formula, space group, case, functional, remark, result
CAS2, "P-1, triclinic", -, r2SCAN meta-GGA, -, elastic constant (C44) 45.4 GPa; elastic constant (C55) 32.1 GPa; elastic constant (C66) 30.3 GPa; elastic constant (C14) 10.4 GPa; elastic constant (C15) 15.8 GPa; elastic constant (C16) -2.9 GPa
Zr2NiZn, "P4/mmm, tetragonal", -, r2SCAN meta-GGA, -, shear modulus 39.4 GPa; Young's modulus 107 GPa; Poisson ratio 0.35; density 7.31 g/cm³; hydrostatic bulk modulus 121 GPa; universal anisotropy index 0.32
MgAu2SnS4, "P-42m, tetragonal", (001) surface plane, r2SCAN meta-GGA, perhaps lowered by a distortion, surface energy 0.16 J/m2
UB12H12, "P31c, trigonal", -, r2SCAN meta-GGA, -, "sizes of spin moments (with spin-orbit coupling, U) 2.87 μB"